First-principles data

When MgSc2SnN4 [I4/mmm] is calculated with DFT (r2SCAN), the unit-cell volume (Z = 2) is 180.8 Å³ and the volume per atom is 11.30 Å³.
When MgZn3O4 [Cm] is calculated with DFT (PBEsol), the volume of the conventional unit cell is 189.1 Å³, the number of formula units Z is 2 and the volume per atom is 11.82 Å³.